Computed values

compound; space group; theory; result
Nb3B4; Immm; DFT (r2SCAN); "unit cell volume 146.4 Å³; number of formula units Z 2; volume per atom 10.46 Å³"
pyrite-type rhodium diselenide; -; revPBE; volume of the conventional unit cell (Z = 4) 228.7 Å³
KTiO(NO3)3; P21; r²SCAN+rVV10; "volume of the unit cell (30 atoms) 413.4 Å³; volume per atom 13.78 Å³"
Cr2NbWO8; Cm; DFT (r2SCAN); conventional cell volume (24 atoms) 296.6 Å³
Ti4Ta4W3; C2/m; DFT (r2SCAN); "unit cell volume 372.8 Å³; number of formula units Z 2"
Ti5Nb; Cm; DFT (r2SCAN); "cell volume 209.4 Å³; number of formula units Z 2; volume per atom 17.45 Å³"
La2RuP2; P4/nmm; DFT (r2SCAN); "unit cell volume 238.6 Å³; number of atoms in the cell 10"
InCu3S2; C2/m; BEEF-vdW; "cell volume V 453.2 Å³; number of atoms in the cell 24; volume per atom 18.88 Å³"
RuTaO4; Cmmm; DFT (PBEsol); "volume of the conventional unit cell 133.0 Å³; number of formula units Z 2"
Rb2Ag3PaBr12; R-3m; r²SCAN+rVV10; "cell volume V (hexagonal axes, 54 atoms) 2176 Å³; volume per atom 40.29 Å³"
PbAlO(BO3); Pnma; r²SCAN+U+rVV10; volume of the conventional unit cell (Z = 4) 318.9 Å³
Zr3Ti3Sn2Ga; P-62m; r²SCAN+SOC; "unit cell volume 181.1 Å³; number of atoms in the cell 9"
GaAlAsSb; P3m1; DFT (PBE); "cell volume V 214.0 Å³; number of formula units Z 2"
ZrSi2O6; C222; DFT (r2SCAN); "volume of the conventional unit cell 306.7 Å³; number of formula units Z 2; volume per atom 17.04 Å³"
OsTcTe4; P21/c; DFT (r2SCAN); "unit-cell volume 275.4 Å³; number of atoms in the cell 12"
CsCl-type nickel monoaluminide; -; DFT (PBE); volume of the conventional unit cell (Z = 1) 24.31 Å³